Simulation summary

* ferric titanate (Cc): derived from displacements and Berry phases for the dielectric response (r2SCAN+U) average frequency of the IR-active modes 276 1/cm